- Cu2ZnMnTe4 in I-42m: r²SCAN+rVV10 DOS at E_F 0.51 per eV per atom
- YZrCu3 in Cmcm: r2SCAN DOS at E_F 0.70 per eV per atom
- La2YRh2 in P4/mbm: r2SCAN DOS at E_F 0.88 per eV per atom
- La2Pd3AgZn4 in P-4m2: r2SCAN DOS at E_F 0.51 per eV per atom
- La3Ni2Sn4 in C2/m: r2SCAN DOS at E_F 0.55 per eV per atom
- TiPdCu in Pnma: r2SCAN DOS at E_F 0.44 per eV per atom
- Ca7Tl3N2 in Cmmm: r2SCAN DOS at E_F 0.42 per eV per atom
- Sr3Pd in Pnma: r2SCAN DOS at E_F 0.57 per eV per atom
- La2PdGa2 in C2/m: r2SCAN DOS at E_F 0.34 per eV per atom
- YRhPtIn in F-43m: r2SCAN DOS at E_F 0.67 per eV per atom
- La3TiAl8 in R3m: r2SCAN DOS at E_F 0.49 per eV per atom
- CeIr2Ge2 in P4/nmm: r2SCAN DOS at E_F 0.68 per eV per atom